Simulation summary

Au2Sb3 (space group R-3m, No. 166) was studied in r²SCAN+rVV10, where its states at Fermi level with spin-orbit coupling equals 0.49 per eV per atom.
Zr3NiPtCuAl3 (space group P-6, No. 174) was studied in DFT-r2SCAN, where its states at Fermi level with spin-orbit coupling equals 0.41 per eV per atom and its cohesive energy with spin-orbit coupling equals 5.35 eV/atom.
Within DFT-r2SCAN, YbIrGe (space group Pnma) is found to have a states at Fermi level with spin-orbit coupling of 2.09 per eV per atom.
Within DFT-r2SCAN, Th2PaS3 (space group P-3m1, No. 164) is found to have a states at Fermi level with spin-orbit coupling of 1.01 per eV per atom.
Within DFT-r2SCAN, YTa2Ru2 (space group I4/mmm) is found to have a states at Fermi level with spin-orbit coupling of 0.62 per eV per atom and a cohesive energy with spin-orbit coupling of 6.59 eV/atom.
Within DFT-r2SCAN, La5YAu6 (space group Immm) is found to have a states at Fermi level with spin-orbit coupling of 0.65 per eV per atom.
Y4IrSe2S (space group Imma, No. 74) was studied in DFT-r2SCAN, where its states at Fermi level with spin-orbit coupling equals 0.53 per eV per atom.
Within r²SCAN+rVV10, SrBi3 (space group Immm, No. 71) is found to have a states at Fermi level with spin-orbit coupling of 0.62 per eV per atom.